First-principles data

| crystal | space group | method | result |
|---|---|---|---|
| RhPtP | F-43m | DFT (r2SCAN) | NN Pt–P separation 2.42 Å; NN Rh–P separation 2.42 Å |
| Ca8MgCu2 | C2/m | DFT (r2SCAN) | NN Ca–Cu separation 3.07 Å; NN Ca–Mg separation 3.41 Å |
| CuCoV4O12 | P1 | r2SCAN+U | NN V–O separation 1.65 Å; NN Cu–O separation 1.96 Å; NN Co–O separation 1.99 Å |
| NaYbGeO4 | Pnma | DFT (r2SCAN) | NN Ge–O separation 1.73 Å; NN Yb–O separation 2.17 Å; NN Na–O separation 2.33 Å |
| Hf4Zr2In3C3 | C2/c | DFT (r2SCAN) | NN Hf–C separation 2.26 Å; NN Zr–C separation 2.30 Å; NN Hf–In separation 3.15 Å |
| SrMgAg4Ga2 | R-3m | DFT (r2SCAN) | NN Mg–Ag separation 2.63 Å; NN Ag–Ga separation 2.66 Å; NN Sr–Ag separation 3.29 Å |
| Mn2SnV3(PO4)6 | P1 | r2SCAN+U | NN P–O separation 1.50 Å; NN V–O separation 1.86 Å; NN Sn–O separation 1.99 Å; NN Mn–O separation 2.16 Å |
| LaYMg2Ni8 | R3m | DFT (r2SCAN) | minimum Ni–Ni interatomic distance 2.43 Å; NN Mg–Ni separation 2.83 Å; NN Y–Ni separation 2.87 Å; NN La–Ni separation 2.91 Å |
| La3Mg4Sn4 | Immm | DFT (r2SCAN) | NN Mg–Sn separation 2.85 Å; NN La–Sn separation 3.32 Å |
| VMo2Pd8 | C2/m | DFT (r2SCAN) | minimum Mo–Mo interatomic distance 2.63 Å; NN Mo–Pd separation 2.70 Å; minimum Pd–Pd interatomic distance 2.71 Å; NN V–Pd separation 2.73 Å |
| Fe3Ni2Pd3 | Pmmm | DFT (r2SCAN) | NN Fe–Ni separation 2.57 Å; NN Fe–Pd separation 2.59 Å |
| Ba2AgAu | P21/m | DFT (r2SCAN) | minimum Ag–Ag interatomic distance 2.94 Å; minimum Au–Au interatomic distance 3.18 Å; NN Ba–Au separation 3.39 Å |